amorphous arsenic-antimony-sulfur (29 at.% As, 33 at.% Sb and 38 at.% S); r2SCAN with HSE06's shift (remark: a learned potential made the glass; this method failed a lab check: Tauc gap, between like materials); theoretical Tauc gap: 1.100 eV